amorphous silicon boron oxynitride (Si0.88B0.12O0.219N1.148) | r²SCAN+rVV10 (remark: a learned potential made the glass) | ρ 2.881 g cm⁻³ | E 217.566 GPa | mean cationic coordination number ⟨CN⟩ 3.882 | bond length averaged over all bonds 1.701 angstrom | formation energy per atom -1.283 eV per atom
Zr4Pt2N (#227) | DFT-r2SCAN | ε2^inter(0.5 eV) 56 | ε2^inter(0.75 eV) 56 | ε2^inter(1 eV) 42 | ε2^inter(1.25 eV) 28 | ε2^inter(1.5 eV) 27 | ε2^inter(2 eV) 19
Rb6Au2Br3Cl (#12) | r²SCAN+rVV10 | E_above_hull 45 meV/atom | cohesive energy (E_coh) 2.94 eV per atom | mass density 4.16 g cm⁻³ | energy of formation including the spin-orbit interaction -1.390 eV per atom
Pm-3m YMg (100) on an I41/a CaMoO4 (001) substrate | r²SCAN+rVV10 with HSE06 band edges (remark: this method failed a lab check: a barrier's change between two metals on one substrate) | barrier height ΦBn 0.31 eV | barrier height ΦBp 4.50 eV
Sr3Sc2HfAs6 (#12) | r²SCAN+rVV10 | V/N 25 Å³/atom
KrF3 (#14), under 1.5 GPa | HSE06+D3(BJ) | frequency of the lowest Γ-point optical mode (negative values denote imaginary frequencies) 35.77 cm-1
EuLuAgTe3 (#63) | r²SCAN+rVV10 shifted to the HSE06 gap | static refractive index n(0) 2.88 | optical dielectric constant 8.27 | refractive index n (λ = 589 nm) 3.06 | Δn(λ → ∞) 0.071 | birefringence at a wavelength of 589 nm 0.092 | threshold energy for direct absorption of 1 per micrometer 1.45 eV
ScInN2 (#129), ε_biax = +1.5% in the (001) plane | PBEsol on HSE06 bands with spin–orbit coupling | cross-plane electron mobility (normal to the strained plane, 300 K) 0.001 cm2/V·s | Tr(μh)/3 at T = 300 K 91.17 cm2/V·s | average hole drift mobility in the plane of strain at 300 K 77.03 cm2/V·s | hole mobility perpendicular to the strained plane at 300 K 119.5 cm2/V·s